Simulation summary

PBEsol gives KBaP in F-43m ((110) biaxial strain, ε = +1.2%) (remark: doubtful) a hole mass (harmonic mean over directions) of 1.275 m_e. vdW-DF2 predicts that InGaSSe in Pmn2_1 (remark: doubtful: it relaxed to a cell whose proportions differ from the given one's by over 8%) has a hole mass (harmonic mean over directions) of 0.521 m_e.